Computed values

Task: estimate the r2SCAN+U result for NaBa4Mn2O9 (P321).
Answer: unit-cell volume (48 atoms) 717.6 Å³